First-principles data

DFT-r2SCAN gives Ba₆PtAg₃ in P2₁/c, No. 14 a product of resistivity and electron mean free path along the least favourable axis of 61.8 ×10⁻¹⁶ Ω m². DFT-r2SCAN gives SrCa₂PdPt₈ in R-3m, No. 166 a product of resistivity and electron mean free path along the least favourable axis of 34.7 ×10⁻¹⁶ Ω m². DFT-r2SCAN predicts that Ba₂MgAg₃In₄ in P-4m2, No. 115 has a product of resistivity and electron mean free path along the least favourable axis of 27.2 ×10⁻¹⁶ Ω m². DFT-r2SCAN predicts that Mg₇In₆ in R-3m, No. 166 has a product of resistivity and electron mean free path along the least favourable axis of 12.1 ×10⁻¹⁶ Ω m². DFT-r2SCAN predicts that VMnGa in P6₃/mmc, No. 194 has a product of resistivity and electron mean free path along the least favourable axis of 16.7 ×10⁻¹⁶ Ω m² and a spin polarization of the current of 21 %. DFT-r2SCAN gives ScMg2Zn3 in P4/mmm a product of resistivity and electron mean free path along the least favourable axis of 13.4 ×10⁻¹⁶ Ω m² and a spin polarization of the current of -10 %. DFT-r2SCAN predicts that SrRh₆Bi₄ in P-6m2, No. 187 has a product of resistivity and electron mean free path along the least favourable axis of 24.4 ×10⁻¹⁶ Ω m². DFT-r2SCAN predicts that Y₃Rh₆Si₅ in Pmmn, No. 59 has a product of resistivity and electron mean free path along the least favourable axis of 35.9 ×10⁻¹⁶ Ω m². DFT-r2SCAN predicts that BaCu₃Zn₂ in Cmcm, No. 63 has a product of resistivity and electron mean free path along the least favourable axis of 26.3 ×10⁻¹⁶ Ω m². DFT-r2SCAN predicts that Ca2LaNi9 in R-3m has a product of resistivity and electron mean free path along the least favourable axis of 20.8 ×10⁻¹⁶ Ω m² and a spin polarization of the current of 3 %. r2SCAN+rVV10 gives Y₄SiBr₆ in Pbam, No. 55 a product of resistivity and electron mean free path along the least favourable axis of 755 ×10⁻¹⁶ Ω m². DFT-r2SCAN gives RuIr₄Ga₅ in P4/mmm, No. 123 a product of resistivity and electron mean free path along the least favourable axis of 23.6 ×10⁻¹⁶ Ω m². DFT-r2SCAN predicts that La₂Ag₆Ga₃ in P-62m, No. 189 has a product of resistivity and electron mean free path along the least favourable axis of 24.1 ×10⁻¹⁶ Ω m². r2SCAN+U gives Sr₄Fe₃RuO₁₂ in P4/mmm, No. 123 a product of resistivity and electron mean free path along the least favourable axis of 227 ×10⁻¹⁶ Ω m² and a spin polarization of the current of 39 %. DFT-r2SCAN gives Zr₂Mn₅B₄ in Fmmm, No. 69 a product of resistivity and electron mean free path along the least favourable axis of 39.7 ×10⁻¹⁶ Ω m². DFT-r2SCAN gives Ca₃Au₂Ga₄ in C2/m, No. 12 a product of resistivity and electron mean free path along the least favourable axis of 36.0 ×10⁻¹⁶ Ω m². DFT-r2SCAN predicts that Mn₂FeZn in P4mm, No. 99 has a product of resistivity and electron mean free path along the least favourable axis of 40.8 ×10⁻¹⁶ Ω m². DFT-r2SCAN predicts that Ti₂IrPt₅ in Pbam, No. 55 has a product of resistivity and electron mean free path along the least favourable axis of 24.4 ×10⁻¹⁶ Ω m². DFT-r2SCAN gives Sc6AuC4 in Cmcm a product of resistivity and electron mean free path along the least favourable axis of 112 ×10⁻¹⁶ Ω m². DFT-r2SCAN gives Cu₁₃Ga₂ in P-1, No. 2 a product of resistivity and electron mean free path along the least favourable axis of 9.56 ×10⁻¹⁶ Ω m². r2SCAN+U predicts that AlCrSnO₆ in P4₂nm, No. 102 has a product of resistivity and electron mean free path along the least favourable axis of 324 ×10⁻¹⁶ Ω m² and a spin polarization of the current of 100 %. DFT-r2SCAN gives Hf₅P₆ in C2/m, No. 12 a product of resistivity and electron mean free path along the least favourable axis of 20.3 ×10⁻¹⁶ Ω m². DFT-r2SCAN gives V₃Mo₈ in C2/m, No. 12 a product of resistivity and electron mean free path along the least favourable axis of 9.00 ×10⁻¹⁶ Ω m². DFT-r2SCAN gives MnFe2Ru in I4/mmm a product of resistivity and electron mean free path along the least favourable axis of 11.1 ×10⁻¹⁶ Ω m² and a spin polarization of the current of -32 %. DFT-r2SCAN gives Hf3Cu8 in Pnma a product of resistivity and electron mean free path along the least favourable axis of 31.9 ×10⁻¹⁶ Ω m². DFT-r2SCAN predicts that Ti2NiIrCu2Al2 in P-4m2 has a product of resistivity and electron mean free path along the least favourable axis of 15.0 ×10⁻¹⁶ Ω m². DFT-r2SCAN gives La₂ZnAl₃ in Fmmm, No. 69 a product of resistivity and electron mean free path along the least favourable axis of 25.0 ×10⁻¹⁶ Ω m². DFT-r2SCAN gives Hf₂NiPt in Amm2, No. 38 a product of resistivity and electron mean free path along the least favourable axis of 18.9 ×10⁻¹⁶ Ω m². DFT-r2SCAN gives Ti₂Ni₄GaAl in P4/mmm, No. 123 a product of resistivity and electron mean free path along the least favourable axis of 9.67 ×10⁻¹⁶ Ω m². DFT-r2SCAN gives Sr₃Pd₈Au in R-3m, No. 166 a product of resistivity and electron mean free path along the least favourable axis of 54.7 ×10⁻¹⁶ Ω m². DFT-r2SCAN gives Mg2Ir5InB2 in P4/mbm a product of resistivity and electron mean free path along the least favourable axis of 23.4 ×10⁻¹⁶ Ω m². DFT-r2SCAN predicts that Mg3Pd3In in R-3m has a product of resistivity and electron mean free path along the least favourable axis of 13.6 ×10⁻¹⁶ Ω m².